Crystal & Space group & Method & Result \\
\hline
Ba$_6$Pt$_3$Sb & P2$_1$/m, No. 11 & r²SCAN & electrons per atom (filled shells, Sb 5p) 4.8; band centre from the Fermi level (filled shells, Sb 5p) -1.62 eV \\
Cs$_2$Li$_2$PuS$_4$ & C2/m, No. 12 & r2SCAN+rVV10 & electrons per atom (filled shells, Cs 5p) 5.9; band centre from the valence band top (filled shells, Cs 5p) -8.16 eV; electrons per atom (filled shells, Pu 6d) 2.4; electrons per atom (filled shells, Pu 5f) 5.0; band centre from the valence band top (filled shells, Pu 5f) -1.20 eV; electrons per atom (filled shells, S 3p) 4.9 \\
Na6I5Cl & C2/m & r2SCAN+rVV10 & electrons per atom (filled shells, I 5p) 5.7; band centre from the valence band top (filled shells, I 5p) -1.04 eV; electrons per atom (filled shells, Cl 3p) 5.8; band centre from the valence band top (filled shells, Cl 3p) -2.22 eV \\
Y$_3$RuIr$_2$In$_2$Sn & Amm2, No. 38 & r²SCAN & electrons per atom (filled shells, Y 4d) 2.0; band centre from the Fermi level (filled shells, Y 4d) -2.58 eV; electrons per atom (filled shells, Ru 4d) 7.6; band centre from the Fermi level (filled shells, Ru 4d) -1.74 eV; electrons per atom (filled shells, Ir 5d) 8.2; band centre from the Fermi level (filled shells, Ir 5d) -2.35 eV \\